Computed values

At the r2SCAN+U level, Lu2NiMnO6 (space group P21/c) shows a magnetic moment of 5.0 μB/formula unit.
At the r2SCAN level, Ag2HfTeO6 (space group P-31c) shows a magnetic moment per formula unit of 0.00 μB.
According to r2SCAN, Fe$_2$CoRh (space group Fm-3m) has a magnetic moment of 9.26 μB/formula unit.
At the r2SCAN level, Sc2TiO5 (space group C2/c) shows a total spin moment of 0.00 μB per formula unit.
At the HSE12s level, Co5In2Ni (space group Cm) (remark: another spin order may be lower) shows a total spin moment per formula unit of 11.15 μB.
According to OFR2, Co3PtCu2 (space group Amm2) (remark: another spin order may be lower) has a magnetic moment of 5.77 μB/formula unit.
According to HSE06, NaC5H2O5N3·2H2O (space group P-1) has a net magnetic moment of 0.00 μB/formula unit.
According to r2SCAN, CeNiZn (space group P-62m) has a net magnetic moment per formula unit of 0.44 μB.
According to PBEsol+SOC, VMnAs (space group P4/nmm) has a magnetic moment per formula unit of 0.00 μB.
At the r2SCAN level, FeCo$_4$Ni$_2$ (space group Cm) (remark: another spin order may be lower) shows a total magnetic moment per formula unit of 11.36 μB.
According to WC, VO2 (space group I41/amd) (remark: another spin order may be lower) has a net magnetic moment of 1.00 μB/formula unit.
According to r2SCAN, LaZr$_6$Ni$_7$In$_3$Bi$_4$ (space group R3) has a net magnetic moment of 0.00 μB/formula unit.